Crystal & Method & Remark & Result & experiment \\
\hline
film of cubic RuTe$_{2}$(111) on tetragonal CdAs$_{2}$(100) & r2SCAN+rVV10 & - & ideal work of separation 1.40 J m⁻²; shortest nearest-neighbour distance across the interface 2.43 Å; interfacial dipole 0.538 eV & - \\
P4/nmm ThOS(001) on Pm-3m BaSnO3(100) & r2SCAN+rVV10 & - & ideal work of separation 1.05 J m⁻²; shortest nearest-neighbour distance across the interface 2.55 Å; interfacial dipole 1.12 eV & - \\
film of cubic GaAs(111)B on hexagonal ZnS(0001)A [4H polytype] & r2SCAN+rVV10 & - & ideal work of separation 2.29 J m⁻²; shortest nearest-neighbour distance across the interface 2.39 Å; interfacial dipole 0.45 eV & - \\
film of cubic Co$_{2}$FeSi(100) on hexagonal Ru(10$\bar{1}$0) & r2SCAN+rVV10 & - & ideal work of separation 5.33 J m⁻²; shortest nearest-neighbour distance across the interface 2.45 Å; contact potential across the interface -0.582 eV & - \\
film of cubic TbTe(100) on cubic TiN(100) & r2SCAN+rVV10 & - & ideal work of separation 0.946 J m⁻²; shortest nearest-neighbour distance across the interface 2.40 Å; contact potential across the interface 0.698 eV & - \\
In(101) coating on SiO$_{2}$(110) (rutile structure) & r2SCAN+rVV10 & this method failed a lab check: a work of adhesion's change between two substrates & ideal work of separation 0.58 J m⁻²; adhesion work (no more than twice the surface energy of the metal) 0.58 J m⁻²; contact angle 83 deg & In on SiO2: work of adhesion 0.208 J/m² (429 K, liquid metal, in ultrahigh vacuum, sessile drop) \\
film of cubic Al(100) on orthorhombic CaSc$_{2}$O$_{4}$(100) & r2SCAN+rVV10 & this method failed a lab check: work of separation & ideal work of separation 0.900 J m⁻² & - \\
film of rhombohedral Bi$_{3}$Se$_{4}$(0001) on orthorhombic IrGe(011) & r2SCAN+rVV10 & - & ideal work of separation 1.28 J m⁻²; shortest nearest-neighbour distance across the interface 2.42 Å; contact potential across the interface -0.00527 eV & - \\
film of tetragonal TiAl(110) on tetragonal SrNb$_{4}$O$_{6}$(001) & r2SCAN+rVV10 & - & ideal work of separation 2.38 J m⁻²; shortest nearest-neighbour distance across the interface 1.93 Å; contact potential across the interface 0.96 eV & - \\
I-42m Cu2CdGeTe4(110) on R-3m KErTe2(10-11) & r2SCAN+rVV10 & - & ideal work of separation 0.60 J m⁻²; shortest nearest-neighbour distance across the interface 2.49 Å; interfacial dipole 1.27 eV & - \\
Pbam PbZrO3(001) on P63/mmc AgAlO2(10-10) & r2SCAN+rVV10 & - & ideal work of separation 0.92 J m⁻²; shortest nearest-neighbour distance across the interface 2.17 Å; interfacial dipole -0.03 eV & - \\
film of tetragonal LaCuOSe(100) on cubic SnTe(111) & r2SCAN+rVV10 & - & ideal work of separation 0.70 J m⁻²; shortest nearest-neighbour distance across the interface 2.19 Å; interfacial dipole -0.90 eV & - \\
film of tetragonal CuGaS$_{2}$(110) on cubic CaF$_{2}$(110) & r2SCAN+rVV10 & - & ideal work of separation 0.771 J m⁻²; shortest nearest-neighbour distance across the interface 1.91 Å; interfacial dipole 2.01 eV & - \\
P-4m2 InGaSb2(100) [zincblende (110)] on F-43m ScAuSn(110) & r2SCAN+rVV10 & - & ideal work of separation 1.94 J m⁻²; shortest nearest-neighbour distance across the interface 2.70 Å; interfacial dipole -0.0800 eV & - \\
film of cubic YAg(110) on orthorhombic MgTe$_{2}$O$_{5}$(001) & r2SCAN+rVV10 & this method failed a lab check: work of separation & ideal work of separation 4.06 J m⁻² & - \\
I4/mcm Mo5Si3(100) on Fm-3m Th(100) & r2SCAN+rVV10 & - & ideal work of separation 3.52 J m⁻²; shortest nearest-neighbour distance across the interface 2.78 Å; contact potential across the interface 0.78 eV & - \\
film of hexagonal Pd$_{2}$Si(0001) on orthorhombic Rb$_{2}$S$_{3}$(110) & r2SCAN+rVV10 & this method failed a lab check: work of separation & ideal work of separation 0.70 J m⁻² & - \\
film of cubic GaAs(110) on monoclinic In$_{6}$S$_{7}$(100) & r2SCAN+rVV10 & - & ideal work of separation 0.827 J m⁻²; shortest nearest-neighbour distance across the interface 2.28 Å; interfacial dipole -0.351 eV & - \\
film of cubic InSb(110) on cubic CdS(110) & r2SCAN+rVV10 & - & ideal work of separation 0.446 J m⁻²; shortest nearest-neighbour distance across the interface 2.53 Å; interfacial dipole -0.448 eV & - \\
I41/amd HfSiO4(110) on P42/mnm TiO2(100), fit 2 & r2SCAN+rVV10 & - & ideal work of separation 2.04 J m⁻²; shortest nearest-neighbour distance across the interface 1.94 Å; interfacial dipole 0.299 eV & - \\
film of trigonal Te(10$\bar{1}$0) on triclinic HfZrO$_{4}$(110) [baddeleyite (110)] & r2SCAN+rVV10 & - & ideal work of separation 0.447 J m⁻²; shortest nearest-neighbour distance across the interface 2.70 Å; interfacial dipole 0.123 eV & - \\
I4/mcm CuAl2(110) on C2/c Nb2O5(100) & r2SCAN+rVV10 & this method failed a lab check: work of separation & ideal work of separation 2.06 J m⁻² & - \\
film of cubic Li$_{2}$Te(111) on orthorhombic SrSi$_{6}$N$_{8}$(010) & r2SCAN+rVV10 & - & ideal work of separation 0.760 J m⁻²; shortest nearest-neighbour distance across the interface 1.89 Å; interfacial dipole -2.75 eV & - \\
film of trigonal Sb$_{2}$Te(0001) on tetragonal Fe$_{2}$B(001) & r2SCAN+rVV10 & - & ideal work of separation 1.86 J m⁻²; shortest nearest-neighbour distance across the interface 2.60 Å; contact potential across the interface -0.54 eV & - \\
film of cubic MgIn$_{2}$S$_{4}$(100) on trigonal AgScSe$_{2}$(10$\bar{1}$4) & r2SCAN+rVV10 & - & ideal work of separation 0.613 J m⁻²; shortest nearest-neighbour distance across the interface 2.50 Å; interfacial dipole 0.465 eV & - \\
I4/mmm HfH2(101) on P63/mmc Ru(0001), fit 3 & r2SCAN+rVV10 & - & ideal work of separation 3.85 J m⁻²; shortest nearest-neighbour distance across the interface 1.83 Å; contact potential across the interface -1.30 eV & - \\
film of hexagonal Ru(10$\bar{1}$1) on orthorhombic NiGe(001) & r2SCAN+rVV10 & - & ideal work of separation 3.91 J m⁻²; shortest nearest-neighbour distance across the interface 2.32 Å; contact potential across the interface 0.447 eV & - \\
film of cubic NaCl(100) on monoclinic Ba$_{2}$TiO$_{4}$(001) & r2SCAN+rVV10 & - & ideal work of separation 0.486 J m⁻²; shortest nearest-neighbour distance across the interface 2.28 Å; interfacial dipole 1.33 eV & - \\
film of tetragonal ZrO$_{2}$(001) on cubic TiNiSn(100) & r2SCAN+rVV10 & - & ideal work of separation 1.68 J m⁻²; shortest nearest-neighbour distance across the interface 1.88 Å; interfacial dipole -0.21 eV & - \\
Cu$_{3}$Au(111) coating on LaInO$_{3}$(100) (orthorhombic perovskite structure) & r2SCAN+rVV10 & this method failed a lab check: a work of adhesion's change between two substrates & ideal work of separation 1.30 J m⁻²; adhesion work (no more than twice the surface energy of the metal) 1.30 J m⁻²; contact angle 102 deg & - \\
film of cubic VTc(100) on tetragonal Sr$_{4}$As$_{2}$O(001) & r2SCAN+rVV10 & this method failed a lab check: work of separation & ideal work of separation 1.56 J m⁻² & - \\
P-3m1 La2O2Se(0001) on P63mc InN(0001)A & r2SCAN+rVV10 & - & ideal work of separation 1.81 J m⁻²; shortest nearest-neighbour distance across the interface 2.08 Å & - \\